First-principles data

NiGe3 (space group P-3m1)
functional: r2SCAN meta-GGA
density: 6.32 g/cm³
energy above competing phases: 59 meV/atom
cohesive energy: 4.15 eV/atom
states at Fermi level: 0.19 per eV per atom

amorphous Zr62Nb24Hf14 oxide
functional: r2SCAN+rVV10
remark: a learned potential made the glass
density: 5.85 g/cm³

CuV2O6 (copper(II) metavanadate) (space group P-1, #2)
functional: r2SCAN+U
density: 3.93 g/cm³
energy above competing phases: -7 meV/atom

CsRbPuO2Br4 (space group Cm, #8)
functional: DFT (PBEsol)
density: 4.866 g/cm³
mean distance to the nearest neighbour: 2.592 Å
lattice constant a: 12.02 Å
lattice constant b: 7.850 Å
lattice constant c: 5.986 Å
β of the conventional cell: 100.4 °

Tl3BrCl2 (space group Immm, #71)
functional: r2SCAN+rVV10
density: 6.32 g/cm³

SrBiAlS4 (space group P2_1/m, #11)
functional: r2SCAN+rVV10
density: 4.42 g/cm³

Sc33GeN31 (space group P4mm, #99)
functional: r2SCAN meta-GGA
density: 4.31 g/cm³
energy above competing phases: 46 meV/atom
cohesive energy: 6.46 eV/atom
states at Fermi level: 0.10 per eV per atom

Pb2Zr11N10 (space group C2/m, #12)
functional: r2SCAN meta-GGA
density: 7.98 g/cm³
energy above competing phases: 30 meV/atom
cohesive energy: 6.75 eV/atom
states at Fermi level: 0.22 per eV per atom

amorphous Ga0.66In0.34Ox
functional: r2SCAN+rVV10
remark: a learned potential made the glass
density: 5.89 g/cm³

Mg3TeO6 (magnesium orthotellurate) (space group R-3, #148)
functional: r2SCAN meta-GGA
density: 4.47 g/cm³
energy above competing phases: -49 meV/atom
cohesive energy: 4.78 eV/atom
measured: density = 4.47 g/cm³ (rhombohedral Mg3TeO6 type, X-ray density)

K6Mg3H4F8 (space group I-4m2, #119)
functional: r2SCAN meta-GGA
density: 2.51 g/cm³
energy above competing phases: 21 meV/atom
cohesive energy: 3.63 eV/atom

Co3Ir (space group P2/m, #10)
functional: r2SCAN meta-GGA
density: 13.00 g/cm³
cohesive energy: 5.28 eV/atom
states at Fermi level: 0.91 per eV per atom

La3AlS6 (space group Cmc21)
functional: r2SCAN meta-GGA
density: 4.03 g/cm³
energy above competing phases: 2 meV/atom
cohesive energy: 5.54 eV/atom

Sc2TiO5 (space group Pnma, #62)
functional: r2SCAN meta-GGA
density: 4.06 g/cm³
cohesive energy: 7.00 eV/atom

FeTaSe3 (space group P2_1/m, #11)
functional: r2SCAN+rVV10
density: 7.19 g/cm³

Pt2ThS4 (space group I4_1/a, #88)
functional: r2SCAN meta-GGA
density: 8.77 g/cm³
energy above competing phases: 70 meV/atom
cohesive energy: 5.39 eV/atom

TaNi (space group P4/nmm, #129)
functional: r2SCAN meta-GGA
density: 13.96 g/cm³
mean distance to the nearest neighbour: 2.570 Å
lattice constant a: 3.140 Å
lattice constant c: 5.782 Å
mean distance from the Ni site to its 14 nearest neighbours: 2.785 Å

TaV6Al (space group Amm2, #38)
functional: r2SCAN meta-GGA
density: 7.51 g/cm³

TiNbC2 (space group R-3m, #166)
functional: r2SCAN meta-GGA
density: 6.39 g/cm³
energy above competing phases: 7 meV/atom
cohesive energy: 7.43 eV/atom
states at Fermi level: 0.30 per eV per atom

Ti3Cr2Ge3 (space group P6_3/mcm, #193)
functional: r2SCAN meta-GGA
density: 6.40 g/cm³

Cu5V2O10 (space group P-1, #2)
functional: r2SCAN+U
density: 4.69 g/cm³
energy above competing phases: 23 meV/atom
measured: Cu5V2O10 (stoiberite, P21/c): density = 4.96 g/cm³ (calculated from X-ray cell)

Ca3Ga2Ge3 (space group Pnma, #62)
functional: r2SCAN meta-GGA
density: 4.40 g/cm³
energy above competing phases: 22 meV/atom
cohesive energy: 3.58 eV/atom
states at Fermi level: 0.04 per eV per atom

Ru2AlGe2 (space group P-4c2)
functional: r2SCAN+rVV10
density: 8.24 g/cm³
energy above competing phases: 175 meV/atom
cohesive energy: 5.36 eV/atom
states at Fermi level: 0.86 per eV per atom

KSr2Cr4P4 (space group P4/nmm, #129)
functional: r2SCAN+rVV10
density: 3.67 g/cm³
energy above competing phases: 40 meV/atom
cohesive energy: 3.80 eV/atom
states at Fermi level: 0.57 per eV per atom